C10H10N2NaO4ReS2 (space group P-1) by r²SCAN+rVV10 shifted to the HSE06 gap → refractive index at 589 nm (at 27° from a) 1.77, refractive index at 589 nm (at 38° from b) 2.03, refractive index at 589 nm (nearly perpendicular to the ab plane) 2.15